DFT-r2SCAN predicts that Al₂Hf₆Pt(112̄0) (P6̄2m, hexagonal) (terminated by 2 Hf over PtAl₂) has a work function of 3.6 eV.